Calculated properties

At the r2SCAN level, monoclinic ordered Ge0.4375Si0.5625 (#6) (at a temperature of 600 K) shows a lattice thermal conductivity within one 100 nm grain (a) of 3.9 W/(m K), a lattice thermal conductivity within one 100 nm grain (b) of 10 W/(m K) and a lattice thermal conductivity within one 100 nm grain (c) of 3.9 W/(m K).
According to r2SCAN, Cu2MnCr3Se8 (R-3m) (at 600 K) (remark: metallic, and in good metals electrons carry most of the heat; the lattice part leaves out scattering by electrons, so may be too high) has a lattice thermal conductivity within one 100 nm grain (a) of 3.1 W/(m K), a lattice thermal conductivity within one 100 nm grain (b) of 3.1 W/(m K) and a lattice thermal conductivity within one 100 nm grain (c) of 2.9 W/(m K).
According to r²SCAN+U, triclinic AlMnO3 (#2) (at a temperature of 300 K) has a lattice thermal conductivity within one 100 nm grain (a) of 12 W/(m K), a lattice thermal conductivity within one 100 nm grain (b) of 11 W/(m K) and a lattice thermal conductivity within one 100 nm grain (c) of 12 W/(m K).
According to r²SCAN+rVV10, Y2Se2S (Immm) (at 600 K) has a lattice thermal conductivity within one 100 nm grain (a) of 3.8 W/(m K), a lattice thermal conductivity within one 100 nm grain (b) of 3.6 W/(m K) and a lattice thermal conductivity within one 100 nm grain (c) of 1.4 W/(m K).
According to r2SCAN, tetragonal HfSrN2 (#129) (at a temperature of 300 K) has a lattice thermal conductivity within one 100 nm grain (a) of 5.4 W/(m K), a lattice thermal conductivity within one 100 nm grain (b) of 5.4 W/(m K) and a lattice thermal conductivity within one 100 nm grain (c) of 4.1 W/(m K).
According to r²SCAN+rVV10, monoclinic SnCa2SrSe4 (#10) (at a temperature of 300 K) has a lattice thermal conductivity within one 100 nm grain (a) of 1.4 W/(m K), a lattice thermal conductivity within one 100 nm grain (b) of 1.5 W/(m K) and a lattice thermal conductivity within one 100 nm grain (c) of 1.4 W/(m K).
At the r²SCAN+U level, hexagonal Co6SrO11 (#194) (at a temperature of 600 K) shows a lattice thermal conductivity within one 100 nm grain (a) of 5.3 W/(m K), a lattice thermal conductivity within one 100 nm grain (b) of 5.3 W/(m K) and a lattice thermal conductivity within one 100 nm grain (c) of 3.6 W/(m K).
According to r2SCAN, orthorhombic Ga4SrO7 (#31) (at a temperature of 300 K) has a lattice thermal conductivity within one 100 nm grain (a) of 1.1 W/(m K), a lattice thermal conductivity within one 100 nm grain (b) of 1.1 W/(m K) and a lattice thermal conductivity within one 100 nm grain (c) of 1.2 W/(m K).
At the r²SCAN+U level, LuMnO3 (Pnma) (at 600 K) shows a lattice thermal conductivity within one 100 nm grain (a) of 1.9 W/(m K), a lattice thermal conductivity within one 100 nm grain (b) of 2.6 W/(m K) and a lattice thermal conductivity within one 100 nm grain (c) of 2.2 W/(m K).
According to r2SCAN, Ba2PtH6 (Cmce) (at 300 K) has a lattice thermal conductivity within one 100 nm grain (b) of 2.1 W/(m K) and a lattice thermal conductivity within one 100 nm grain (c) of 2.2 W/(m K).
At the r2SCAN level, tetragonal GeSi2As4 (#121) (at a temperature of 600 K) shows a lattice thermal conductivity within one 100 nm grain (a) of 4.8 W/(m K), a lattice thermal conductivity within one 100 nm grain (b) of 4.8 W/(m K) and a lattice thermal conductivity within one 100 nm grain (c) of 3.9 W/(m K).
According to r2SCAN, Cs8Ta6O19 (I4/m) (at 300 K) has a lattice thermal conductivity within one 100 nm grain (a) of 0.45 W/(m K), a lattice thermal conductivity within one 100 nm grain (b) of 0.45 W/(m K) and a lattice thermal conductivity within one 100 nm grain (c) of 0.46 W/(m K).